C1 Ta3 Ti1 V2 (Fd-3m, no. 227) by r²SCAN -> unit cell volume (Z = 16) 1640 Å³
Ra3GaN3 (Pnma) by r²SCAN -> volume of the conventional unit cell (Z = 4) 702.8 Å³
MgZnIn4O8 (Amm2) by MACE-MPA-0+D3(BJ) (machine-learned potential) -> unit-cell volume (28 atoms) 330.3 Å³
Au8 Ga2 Si1 (C2/m, no. 12) by r²SCAN -> volume of the unit cell 396.2 Å³, number of formula units Z 2, volume per atom 18.01 Å³
Ag1 Li3 (Fm-3m, no. 225) by GGA-PBEsol -> cell volume V (Z = 4) 262.3 Å³
Cs3 F7 Pb2 (I4/mmm, no. 139) by r²SCAN -> cell volume V (24 atoms) 572.2 Å³
Ta2Ru2CN3 (P3m1) by MACE-MPA-0 (machine-learned potential) -> conventional cell volume (8 atoms) 91.13 Å³
AgCdInS3 (I-42d) by r2SCAN+rVV10 -> volume of the conventional unit cell (48 atoms) 1176 Å³, volume per atom 24.49 Å³
Ge1 N8 Si3 Sn2 (Pm, no. 6) by PET-OMAD-S (machine-learned potential) -> unit-cell volume 176.7 Å³, number of formula units Z 1
Ag2 O4 Rb1 V1 (I-42m, no. 121) by r²SCAN -> unit cell volume (16 atoms) 253.0 Å³
Bi2O2S (I4/mmm) by DFT-LDA -> unit-cell volume 169.2 Å³, number of atoms in the cell 10
trigonal Mg3Sb2 by GGA-PBEsol -> unit cell volume 129.1 Å³, number of atoms in the cell 5
BaLaNbO5 (P21/c) by r2SCAN+rVV10 -> unit cell volume 452.8 Å³, number of atoms in the cell 32
rock-salt MnO (Fm-3m, no. 225) by DFT-LDA -> conventional cell volume 79.20 Å³, number of formula units Z 4
Li3RhIn2 (Cmmm) by r²SCAN -> volume of the unit cell 205.6 Å³, number of atoms in the cell 12
La1 Nb8 O14 (Pbam, no. 55) by r²SCAN -> unit cell volume 564.0 Å³, number of atoms in the cell 46